Pb4Bi2O in No. 139 | MACE-MPA-0 (machine-learned potential) | volume of the unit cell (14 atoms): 419.9 Å³
CaCd2Zn2S5 in No. 160 | DFT (LDA) | volume of the unit cell (hexagonal axes): 685.8 Å³ | number of atoms in the cell: 30
AgAuZnSiSe4 in I-4 | DFT-PBEsol | volume of the unit cell (Z = 2): 376.0 Å³
InAl3N3P in No. 156 | DFT (LDA) | volume of the unit cell: 108.4 Å³ | number of atoms in the cell: 8
La4Cu3O4S4 in I-42m | DFT-r2SCAN | volume of the unit cell (Z = 2): 533.4 Å³
C18H14N2O2Se2 in No. 14 | r²SCAN+D3(BJ) | volume of the unit cell: 761.3 Å³ | number of formula units Z: 2 | volume per atom: 10.02 Å³
bismuth oxyfluoride in No. 152 | DFT-PBE | volume of the unit cell (Z = 6): 295.0 Å³
BaAg2SnTeS2Se in No. 1 | DFT-r2SCAN | volume of the unit cell (Z = 1): 227.9 Å³